Within r2SCAN, Mg$_2$NiPt (Fm-3m) is found to have a lightness in the CIE L*a*b* color space of 84, a CIELAB a* of 2, a b* value of 6 and a chroma C* of 6.

TmPtSn (P-62m) was studied in r2SCAN, where its tin electric field gradient (V$_{zz}$) equals 7.75 ×10²¹ V/m² and its η$_Q$(Sn) equals 0.68.

Within r2SCAN, VNiRuIr (Pmmm) is found to have a density of states at the Fermi level of 0.52 per eV per atom.

Within r2SCAN, AuO (C2/c) (at T = 600 K) is found to have a frequency below which phonons contribute 50% of κ$_L$ of 66 cm⁻¹ and a frequency below which phonons contribute 90% of κ$_L$ of 169 cm⁻¹.

Within r2SCAN+rVV10, La$_6$SbP$_2$Te$_3$ (C2/m) is found to have a density of states at the Fermi level of 0.39 per eV per atom.

Within PBEsol, gadolinium ditelluride (100) (P4/nmm) (4.4 Å thin film) is found to have a surface energy of 0.54 J m⁻².

CuAu-ordered GaAs$_{0.5}$P$_{0.5}$ was studied in HSE06 + SOC, where its undoped thermopower at 900 K with ∇T along c equals -261 uV/K.

BiCo$_2$O$_6$ (0001) (P-31m) (slab: large) was studied in RPBE (remark: relaxed again to a volume 10% larger than its try's), where its H adsorption energy (RPBE) equals -1.74 eV, its RPBE E$_{ad}$(OOH) equals 4.50 eV and its E$_{ads}$(H) − E$_{ads}$(OOH) (RPBE) equals -6.24 eV.